Calculated properties

PBEsol predicts that Be2HgZnSe4 in Cm, monoclinic (shear strain of +3.6% between the [100] and [010] directions) (remark: doubtful) has a mean clamped-ion dielectric constant of 7.889 and an orientationally averaged refractive index in the long-wavelength limit of 2.809. r²SCAN predicts that ScBiAs2O8 in Pnc2, orthorhombic has a mean clamped-ion dielectric constant of 4.536 and an orientationally averaged refractive index in the long-wavelength limit of 2.130. PBEsol predicts that RbNaZn2P2 in P4mm, tetragonal (remark: doubtful: two programs disagree under PBEsol) has a mean clamped-ion dielectric constant of 9.110 and an orientationally averaged refractive index in the long-wavelength limit of 3.018. r²SCAN+D4 predicts that Lu3O4Br in P4/mmm, tetragonal has a mean clamped-ion dielectric constant of 4.153, an orientationally averaged refractive index in the long-wavelength limit of 2.038 and an extraordinary minus ordinary refractive index of -0.172. PBEsol predicts that LiTaS3 in R3c, rhombohedral (remark: doubtful) has a mean clamped-ion dielectric constant of 19.34 and an orientationally averaged refractive index in the long-wavelength limit of 4.398. r²SCAN gives Na2LiInBr2Cl4 in P1, triclinic a mean clamped-ion dielectric constant of 2.728 and an orientationally averaged refractive index in the long-wavelength limit of 1.652. r²SCAN predicts that TlIn4I4Br in Immm has a mean clamped-ion dielectric constant of 6.427 and an orientationally averaged refractive index in the long-wavelength limit of 2.535. PBEsol predicts that ZnCdP4 in Pc has a mean clamped-ion dielectric constant of 10.27 and an orientationally averaged refractive index in the long-wavelength limit of 3.204. LDA gives BaPbHfZrO6 in Cm, monoclinic a mean clamped-ion dielectric constant of 5.396 and an orientationally averaged refractive index in the long-wavelength limit of 2.323. PBEsol gives Cs2Ge2TeSeS4 in P1 a mean clamped-ion dielectric constant of 5.474 and an orientationally averaged refractive index in the long-wavelength limit of 2.340. r²SCAN+D3(BJ)-ATM predicts that TiGeO4 in I41/a, tetragonal has a mean clamped-ion dielectric constant of 5.917, an orientationally averaged refractive index in the long-wavelength limit of 2.433 and an extraordinary minus ordinary refractive index of -0.115. r²SCAN+D3(BJ)-ATM gives NaAgPtF6 in P312 a mean clamped-ion dielectric constant of 2.534, an orientationally averaged refractive index in the long-wavelength limit of 1.592 and an extraordinary minus ordinary refractive index of -0.145. r²SCAN gives Ca4Sc2Ga4O13 in I-42m, tetragonal a mean clamped-ion dielectric constant of 2.921, an orientationally averaged refractive index in the long-wavelength limit of 1.709 and an extraordinary minus ordinary refractive index of -0.003. r²SCAN predicts that CsK3Au2BiSb in Pm, monoclinic (remark: doubtful) has a mean clamped-ion dielectric constant of 7.141 and an orientationally averaged refractive index in the long-wavelength limit of 2.672. r²SCAN gives Al3GaSiO8 in Cm, monoclinic a mean clamped-ion dielectric constant of 3.037 and an orientationally averaged refractive index in the long-wavelength limit of 1.743. PBEsol gives NbGaF6 in P312 (+1.6% biaxial strain in the (0001) plane) a mean clamped-ion dielectric constant of 2.485, an orientationally averaged refractive index in the long-wavelength limit of 1.577 and an extraordinary minus ordinary refractive index of 0.050. r²SCAN+D4 predicts that Zn2Ga3AlO8 in R-3m, rhombohedral (ε_biax = +3% in the (0001) plane) has a mean clamped-ion dielectric constant of 3.781, an orientationally averaged refractive index in the long-wavelength limit of 1.944 and an extraordinary minus ordinary refractive index of -0.052. PBEsol predicts that Rb3ClI2 in Immm, orthorhombic has a mean clamped-ion dielectric constant of 2.740 and an orientationally averaged refractive index in the long-wavelength limit of 1.655. PBEsol predicts that CaTiN2 in P4/nmm, tetragonal (remark: doubtful: two programs disagree under PBEsol) has a mean clamped-ion dielectric constant of 10.46 and an orientationally averaged refractive index in the long-wavelength limit of 3.235. HLE16 gives Cd4SiGeO8 in F-43m, cubic (at the lattice parameters of Zn4SiGeO8) a mean clamped-ion dielectric constant of 3.351, an orientationally averaged refractive index in the long-wavelength limit of 1.831 and an extraordinary minus ordinary refractive index of 0.000. PBEsol gives BaCaBi2O4I2 in Amm2, orthorhombic a mean clamped-ion dielectric constant of 5.181 and an orientationally averaged refractive index in the long-wavelength limit of 2.276. r²SCAN+D4 gives Sr2La2O2Te3 in C2/m, monoclinic a mean clamped-ion dielectric constant of 5.900 and an orientationally averaged refractive index in the long-wavelength limit of 2.429. r²SCAN+D3(BJ)-ATM gives HfTiGe2O8 in I-4 (at 4 GPa) a mean clamped-ion dielectric constant of 5.138, an orientationally averaged refractive index in the long-wavelength limit of 2.267 and an extraordinary minus ordinary refractive index of -0.085. PBEsol predicts that Cs3Cu3As2 in R-3m (remark: doubtful) has a mean clamped-ion dielectric constant of 7.494 and an orientationally averaged refractive index in the long-wavelength limit of 2.737.